Simulation summary

- Zn$_2$Si$_2$AsP$_3$ (C2): derived from r2SCAN and from AFQMC on cohesion (with the RPA's size correction) E$_{coh}$/V (AFQMC) 0.1834 eV/Å³